When A15 V3Ge (Pm-3n) is calculated with revTPSS, the V spin magnetic moment m_s is 0.00 Bohr magnetons.